Calculated properties

ordered In0.5Al0.5Sb in P-4m2, Sb_Al center by r2SCAN+rVV10 with HSE06 band edges → number of unpaired electrons in the +2 charge state 0.00, number of unpaired electrons in the +1 charge state 1, number of unpaired electrons in the 0 charge state 0.00
Ba3SrSb2O9 in P-1, Si on Sb's site, site 2i at 0.36 0.69 0.16 by r2SCAN with HSE06 band edges → number of unpaired electrons in the +1 charge state 0.00, number of unpaired electrons in the 0 charge state 1, number of unpaired electrons in the -1 charge state 0.00
Rb2K2OI2 in I4/mmm, Ba on Rb's site by r2SCAN+rVV10 with HSE06 band edges (remark: further charges may be stable) → number of unpaired electrons in the +1 charge state 0.00, number of unpaired electrons in the 0 charge state 1
AgAsTeO6 in P-31c, Fe_Te center by r2SCAN with HSE06 band edges (remark: further charges may be stable) → number of unpaired electrons in the -1 charge state 3
Y4N2S3 in Pnnm, N_S center, site 2a: 0 0 0 by r2SCAN with HSE06 band edges → number of unpaired electrons in the +3 charge state 0.00, number of unpaired electrons in the +2 charge state 1, number of unpaired electrons in the +1 charge state 0.00, number of unpaired electrons in the -1 charge state 0.00
ordered Mg0.4Cd0.2Zn0.4Te in I-4m2, Li_Mg center by r2SCAN+rVV10 with HSE06 band edges (remark: further charges may be stable) → number of unpaired electrons in the 0 charge state 1, number of unpaired electrons in the -1 charge state 0.00
SrBiO2Br in Cmcm, V_Br center by r2SCAN with HSE06 band edges (remark: further charges may be stable) → number of unpaired electrons in the +1 charge state 0.00, number of unpaired electrons in the 0 charge state 1, number of unpaired electrons in the -1 charge state 0.00
Ca3VN3 in Cmcm, S_N center, 8g site at (0.19, 0.62, 0.25) by r2SCAN with HSE06 band edges → number of unpaired electrons in the +1 charge state 0.00, number of unpaired electrons in the 0 charge state 1
SrLa2O4 in Fd-3m, Sr_La center by r2SCAN with HSE06 band edges (remark: further charges may be stable) → number of unpaired electrons in the 0 charge state 1, number of unpaired electrons in the -1 charge state 0.00
SrIn2O4 in Pnma, interstitial Sr by r2SCAN with HSE06 band edges (remark: further charges may be stable) → number of unpaired electrons in the +2 charge state 0.00, number of unpaired electrons in the +1 charge state 1
BaAuSF in Cmme, Au_Ba center by r2SCAN with HSE06 band edges (remark: further charges may be stable) → number of unpaired electrons in the -1 charge state 0.00, number of unpaired electrons in the -2 charge state 1, number of unpaired electrons in the -3 charge state 0.00
SnSiSe3 in P21/c, In_Sn center by r2SCAN+rVV10 with HSE06 band edges → number of unpaired electrons in the +1 charge state 0.00, number of unpaired electrons in the 0 charge state 1, number of unpaired electrons in the -1 charge state 0.00